Hf₂Ru₂C₃ in C2/m | r2SCAN meta-GGA | volume of the unit cell: 173.9 Å³ | number of atoms in the cell: 14
In₂Ta₃Se₆ in R32 | GGA-PBEsol | volume of the unit cell (hexagonal axes): 756.1 Å³ | number of formula units Z: 3